r2SCAN predicts that omeiite (OsAs2) (Pnnm) has an effective electron mass in the a direction of 0.61 m_e, an electron effective mass along [001] of 0.65 m_e and a me*[010] of 1.4 m_e.
r²SCAN+U gives KUCl4 (C2/c) an electron effective mass along [001] of 0.11 m_e.
r²SCAN+rVV10 predicts that RhS2O6F2 (P-1) has an effective electron mass at 12° to the a direction of 7.9 m_e and a me* (11° from [111]) of 13 m_e.
r2SCAN predicts that BaAg2HfF8 (P2/m) has an effective electron mass at 7° to the a direction of 0.65 m_e and an electron mass transverse to that direction of 0.58 m_e.
r2SCAN predicts that K2Cr2GeS6 (C2/m) has an effective electron mass in the a direction of 1.0 m_e, a me*[010] of 1.9 m_e and an electron effective mass perpendicular to the ab plane of 11 m_e.
r²SCAN+U predicts that Sr2MnPaO6 (I4/mmm) has an in-plane (ab) electron effective mass of 1.6 m_e.
r²SCAN+rVV10 predicts that C20H16Cu2N4O21V8 (P-1) has a me* (14° from [1−10]) of 21 m_e.
r²SCAN+U predicts that LaCrWO6 (P-31c) has an in-plane (ab) electron effective mass of 6.3 m_e and an electron effective mass along [001] of 2.9 m_e.
r2SCAN predicts that Ba2PuO3 (Cmc21) has an electron effective mass along [001] of 1.4 m_e, a me*[010] of 6.1 m_e and an effective electron mass in the a direction of 7.3 m_e.
r²SCAN+rVV10 gives C34H30N4S2 (P-1) an effective electron mass at 12° to the a* axis of 1.1 m_e and an electron effective mass at 12° from the b axis of 4.9 m_e.
r²SCAN+rVV10 gives dehydroxylated pyrophyllite (Al2Si4O11) a me* at 31° from the (010) plane normal of 0.49 m_e, an effective electron mass at 29° to the a direction of 0.50 m_e and a me* at 10° from the ab-plane normal of 0.55 m_e.
r2SCAN gives PbCrPa2O8 (Cmmm) an electron effective mass along [001] of 0.80 m_e, a me*[010] of 0.93 m_e and an effective electron mass in the a direction of 4.1 m_e.
r2SCAN gives ScGaO3 (P63/mmc) an in-plane (ab) electron effective mass of 0.40 m_e and an electron effective mass along [001] of 0.43 m_e.
r²SCAN+rVV10 gives Cs3Al2P3 (P21/m) an electron effective mass perpendicular to the ab plane of 0.41 m_e, a me*[010] of 0.51 m_e and an effective electron mass in the a direction of 0.66 m_e.
r2SCAN gives Gd6SeO12 (R-3) an in-plane (ab) electron effective mass of 0.94 m_e and an electron effective mass along [001] of 1.5 m_e.
r2SCAN gives beta-HfMo2O8 a me* (13° from [001]) of 1.2 m_e, an effective electron mass at 13° to the a* axis of 2.6 m_e and a me*[010] of 2.9 m_e.
r²SCAN+rVV10 predicts that Sr(OH)2·H2O (Pmc21) has an electron effective mass along [001] of 0.46 m_e, a me*[010] of 0.53 m_e and an effective electron mass in the a direction of 0.54 m_e.
r²SCAN+rVV10 gives K3Pm2DyTe6 (C2/m) a me*[010] of 0.41 m_e, an effective electron mass in the a direction of 0.41 m_e and an electron effective mass perpendicular to the ab plane of 0.72 m_e.
r²SCAN+U gives Mn2As2O7 (C2/m) an effective electron mass at 37° to the a direction of 0.37 m_e, a me* at 37° from the ab-plane normal of 0.42 m_e and a me*[010] of 0.45 m_e.
r2SCAN predicts that Ce2O(PO4)2 (Cmce) has an effective electron mass in the a direction of 27 m_e.
r²SCAN+rVV10 gives C2H3N3OS (P-1) a me* at 4° from the ab-plane normal of 2.6 m_e, an electron effective mass at 4° from the b axis of 5.9 m_e and an effective electron mass at 9° to the a direction of 14 m_e.
r²SCAN+U+rVV10 predicts that Co3CrO8 (C2/m) has a me*[010] of 1.3 m_e, a me* at 3° from the ab-plane normal of 15 m_e and an effective electron mass at 3° to the a direction of 33 m_e.
r2SCAN gives CaTiS3 (P1) an effective electron mass at 6° to the a direction of 0.49 m_e, an electron effective mass at 8° from the b axis of 2.8 m_e and a me* at 2° from the ab-plane normal of 31 m_e.
r2SCAN predicts that YCuZnAs2 (P3m1) has an in-plane (ab) electron effective mass of 0.43 m_e and an electron effective mass along [001] of 0.39 m_e.